First-principles data

orthorhombic Cs2SI2Cl2Br2 (Fmmm) / r2SCAN+D3(BJ)-ATM (remark: doubtful: it includes the strain energy of another functional's geometry) / formation energy per atom -1.18 eV/atom
tetragonal Sr2Pt4As2P (I-4m2) / DFT (r2SCAN) / reflectivity at 450 nm 40 % / reflectivity at 550 nm 40 % / reflectivity at 633 nm 48 % / reflectivity at 650 nm 49 %
orthorhombic Tl2PtS2 (Pbam) / DFT (r2SCAN) / d_NN(Pt–S) 2.37 Å / d_NN(Tl–Pt) 3.01 Å
monoclinic SrCuSbTe3 (P21/m), conduction-band electrons / r2SCAN+SOC (remark: The undoped crystal's own electrons and holes change the coefficient by 10 μV/K or more up to 10¹⁸ per cm³ at 600 K and up to 10¹⁹ at 900 K, and the second set's often at heavier doping and lower temperature too. Those values hang on the gap, and on giving electrons and holes the same relaxation time. r2SCAN usually makes a gap too narrow. HSE06 gives these bands a gap of 0.89 eV) / thermopower at 600 K for a doping level of 1e+18 cm⁻³ -273 uV/K / thermopower at 600 K for a doping level of 1e+19 cm⁻³ -294 uV/K / thermopower at 600 K for a doping level of 1e+20 cm⁻³ -133 uV/K / thermopower at 600 K for a doping level of 1e+21 cm⁻³ -48 uV/K